Simulation summary

| crystal | symmetry | case | theory | result |
|---|---|---|---|---|
| Mg₂TiSnO₆ | R3 | at a temperature of 600 K | r²SCAN | lattice thermal conductivity along the a axis 4.8 W/(m K); κ_ph ∥ b 4.8 W/(m K); lattice part of the thermal conductivity along c 5.1 W/(m K) |
| Ta₄AlC₃ | P6₃/mmc | - | G0W0 from r2SCAN | excited-electron lifetime at 2 eV from one-shot GW 8.4 fs; electron λ_inel (2 eV, G₀W₀) 3.6 nm; electron λ_inel (5 eV, G₀W₀) 0.7 nm; inelastic lifetime τ of 2 eV holes in the G0W0 approximation 13.5 fs; G0W0 hole inelastic mean free path at 2 eV 4.8 nm |
| C₁₃H₁₁NO₅ | P1̄ | - | r2SCAN+rVV10 | calculated lowest direct bandgap 2.26 eV |
| C₂₅H₃₅NO₄ | P1 | - | r2SCAN+rVV10 shifted to the HSE06 gap | refractive index n at 19° from [100] (λ = 589 nm) 1.61; n (λ = 589 nm, E at 32° to c) 1.67; refractive index at 589 nm for light polarized at 37° to b 1.78 |